{"formula": "NiTa2O6 (nickel tantalate)", "sg": "No. 136", "xc": "HSEsol", "Debye temperature [K]": 509}